Calculated properties

According to r2SCAN+U, BaNiF6 (R-3m) has an electron mass (in the ab plane) of 4.0 m_e and an electron mass (along c) of 3.3 m_e.